Calculated properties

Crystal & Symmetry & System & Method & Remark & Result \\
\hline
delafossite silver indium oxide & R-3m, no. 166 & nitrogen substitutional on oxygen & r2SCAN with HSE06 band edges & further charges may be stable & unpaired electrons (charge 0) 1; unpaired electrons (charge -1) 0.00 \\
Zn2SnTe4 & P-42m & holes & HSE06+SOC & - & Seebeck coefficient at 600 K (doping 1e+18 per cm³) -54 μV/K; Seebeck coefficient at 600 K (doping 1e+19 per cm³) 259 μV/K; Seebeck coefficient at 600 K (doping 1e+20 per cm³) 173 μV/K; Seebeck coefficient at 600 K (doping 1e+21 per cm³) 77 μV/K \\
La$_{2}$Si$_{2}$O$_{7}$ (lanthanum disilicate) & P1, no. 1 & zirconium substitutional on lanthanum, 1a site at x = 0.31, y = 0.0, z = 0.49, growth conditions giving the lowest defect formation energy & r2SCAN with HSE06 band edges & further charges may be stable & formation energy with Fermi level in mid gap 0.16 eV \\
Ca4Cu8GaGeAs6 & I-42m & - & PET-OMAD-S (machine-learned potential) & - & formation energy -0.52 eV/atom \\
vacancy-ordered double perovskite Rb2TeBr6 & Fm-3m & - & r2SCAN+rVV10 & - & energy above hull 0.0 meV/atom; cohesive energy 2.64 eV/atom; density 4.22 g/cm³; formation energy with spin-orbit coupling -1.179 eV/atom \\
In$_{2}$AlMgSr$_{2}$ & Cm, no. 8 & +2.25% [010] uniaxial strain, lateral dimensions fixed & PBEsol & - & lowest optical phonon at the zone centre (negative if imaginary) 64.49 cm⁻¹ \\
In$_{2}$Cu$_{2}$Pt$_{4}$B & I4/mmm, no. 139 & - & r2SCAN & - & mean Bader charge (Pt) -0.68 e; mean Bader charge (Cu) 0.26 e; mean Bader charge (In) 0.94 e; mean Bader charge (B) 0.32 e \\
CdMgTe$_{2}$ & Pmc2$_{1}$, no. 26 & indium substitutional on cadmium, growth conditions giving the lowest defect formation energy & r2SCAN+rVV10 with HSE06 band edges & - & formation energy with Fermi level at valence band top (charge +1) -1.01 eV; formation energy with Fermi level at valence band top (charge -1) 2.83 eV \\
C$_{21}$H$_{12}$OS$_{2}$ & P2/c, no. 13 & - & r2SCAN+rVV10 & - & mean Bader charge (C) -0.01 e; mean Bader charge (H) 0.06 e; mean Bader charge (O) -1.18 e; mean Bader charge (S) 0.39 e \\
ZrCoIn & P-62m & - & r2SCAN & - & plasma frequency 1.95 eV; rms Fermi velocity 2.00 ×10⁵ m/s; resistivity times mean free path 29.1 ×10⁻¹⁶ Ω m²; lowest plasma frequency 1.63 eV; highest plasma frequency 2.47 eV; resistivity times mean free path along best axis 20.2 ×10⁻¹⁶ Ω m² \\
HfZrO$_{4}$ (HZO) & P4/nbm, no. 125 & (2 1 1)-oriented surface, top layer O (out of HfZrO$_{2}$), then a half layer of O, a half layer of O, HfZrO (out of HfZrO$_{2}$) and HfZrO$_{2}$, from the bulk band edges & HSE06 & - & surface ionization energy 9.08 eV \\
InTl$_{3}$Na$_{4}$O$_{8}$ & R-3m, no. 166 & - & r2SCAN & - & electron density of states mass 0.27 m_e; effective density of conduction states at 300 K 3.6e+18 per cm³; distance to the next conduction band 2.65 eV; hole mass 3.5 m_e; hole density of states mass 7.4 m_e; effective density of valence states at 300 K 5e+20 per cm³ \\
AuGd$_{3}$O$_{6}$ & P-1, no. 2 & - & r2SCAN & - & gap slope with pressure 17.9 meV/GPa; calculated gap slope with log volume -2.52 eV; calculated least direct gap slope with log volume -1.96 eV; log moment slope with log volume 0.02; hydrostatic bulk modulus 141 GPa \\
BaAs$_{2}$F$_{8}$ & C2/m, no. 12 & - & r2SCAN+SOC & - & valence spin splitting 0.00 meV; valence spin splitting coefficient α 0.00 eV Å; conduction spin splitting 0.00 meV; conduction spin splitting coefficient α 0.00 eV Å \\
Bi2O2Se & I4/mmm & - & r2SCAN & - & highest phonon frequency 514 cm-1; highest longitudinal phonon frequency at gamma 513 cm-1; mean phonon frequency 198 cm-1; Debye temperature of the mean phonon frequency 379 K; widest phonon gap 62 cm-1; zero point energy 36.8 meV/atom \\
Cr$_{2}$CAs & R-3m, no. 166 & - & r2SCAN & - & electrons per atom (filled shells, Cr 3d) 5.0; band centre from the Fermi level (filled shells, Cr 3d) -2.63 eV; electrons per atom (filled shells, C 2p) 3.4; band centre from the Fermi level (filled shells, C 2p) -4.23 eV; electrons per atom (filled shells, As 4s) 1.6; band centre from the Fermi level (filled shells, As 4s) -11.46 eV \\
SnCdCu$_{2}$SeS$_{3}$ & Cm, no. 8 & - & r2SCAN+SOC & The undoped crystal's own electrons and holes change the coefficient by 10 μV/K or more up to 10¹⁸ per cm³ at 300 K, up to 10¹⁹ at 600 K and up to 10²⁰ at 900 K, and the second set's often at heavier doping and lower temperature too. Those values, of which some even have their sign reversed, hang on the gap, and on giving electrons and holes the same relaxation time. r2SCAN usually makes a gap too narrow. HSE06 gives these bands a gap of 0.97 eV & undoped conductivity over relaxation time (best conducting, 300 K) 0.030 ×10¹⁸ per Ω m s; undoped conductivity over relaxation time (best conducting, 600 K) 0.59 ×10¹⁸ per Ω m s; undoped conductivity over relaxation time (best conducting, 900 K) 1.8 ×10¹⁸ per Ω m s; undoped conductivity over relaxation time (second, 300 K) 0.023 ×10¹⁸ per Ω m s; undoped conductivity over relaxation time (second, 600 K) 0.48 ×10¹⁸ per Ω m s; undoped conductivity over relaxation time (second, 900 K) 1.5 ×10¹⁸ per Ω m s \\
ZrCaN$_{2}$ & R-3m, no. 166 & - & RPA@r2SCAN & - & formation energy -1.65 eV/atom \\
Y$_{4}$Te$_{3}$Se$_{2}$S$_{2}$ & C2, no. 5 & - & TM & doubtful & hole mass (harmonic mean over directions) 0.644 m_e \\
TaTi$_{4}$Hf$_{3}$N$_{8}$ & R-3m, no. 166 & - & r2SCAN & - & field gradient Vzz (Hf) -1.38 ×10²¹ V/m²; field gradient's asymmetry (Hf) 0.83; quadrupole coupling size (Hf) 113 MHz; highest NQR line (Hf) 22.3 MHz; field gradient Vzz (Ta) 0.68 ×10²¹ V/m²; field gradient's asymmetry (Ta) 0.00 \\
ZrCa$_{2}$Si$_{4}$O$_{12}$ & P2$_{1}$/m, no. 11 & (0 1 0)-oriented surface, top layer a half layer of CaO$_{2}$, then Si$_{2}$O, from the bulk band edges & r2SCAN & - & surface electron affinity 2.08 eV \\
CsHg2 & Imma & - & r2SCAN & - & resistivity times mean free path along worst axis 35.8 ×10⁻¹⁶ Ω m² \\
Sb$_{2}$AsSe$_{2}$ & C2/m, no. 12 & - & r2SCAN+D4 & - & bulk modulus 30 GPa \\
ZnHgF$_{6}$ & P-1, no. 2 & - & r2SCAN & - & states at the Fermi level 0.17 per eV per atom \\
TiNiK$_{2}$S$_{4}$ & C2/c, no. 15 & - & r2SCAN+rVV10 & - & volume 25.3 Å³/atom \\
InCs$_{3}$Sb$_{2}$ & Ibam, no. 72 & - & HSE06 & - & calculated band gap 1.24 eV \\
CeIClF & R3m, no. 160 & - & r2SCAN+rVV10 & - & sizes of spin moments (with spin-orbit coupling, Ce) 0.95 μB \\
Pu$_{2}$CeBa$_{3}$O$_{9}$ & P-3m1, no. 164 & - & r2SCAN shifted to the HSE06 gap & - & refractive index at long wavelengths 2.02; electronic permittivity 4.08; refractive index at 589 nm 2.07; birefringence at long wavelengths 0.004; birefringence at 589 nm 0.005; Abbe number 26 \\
TlSbF$_{6}$ (thallium hexafluoroantimonate) & R-3m, no. 166 & - & r2SCAN & - & energy above hull 6 meV/atom; cohesive energy 3.71 eV/atom; density 5.46 g/cm³; formation energy with spin-orbit coupling -2.437 eV/atom \\
CuPS & Pnma, no. 62 & - & HSE06 & - & calculated band gap 0.55 eV \\
Hg$_{3}$Sc$_{6}$CdMg$_{2}$ & Cmmm, no. 65 & using the Mg$_{2}$CdSc$_{6}$Zn$_{3}$ cell parameters & HSE06 & - & density of states within about 0.4 eV of the Fermi level 0.610 states/eV per atom \\
Sn$_{2}$Pt$_{3}$Pd$_{3}$ & Pmmm, no. 47 & - & r2SCAN & - & interband ε2 (0.5 eV) 21; interband ε2 (0.75 eV) 27; interband ε2 (1 eV) 32; interband ε2 (1.25 eV) 40; interband ε2 (1.5 eV) 52; interband ε2 (2 eV) 38 \\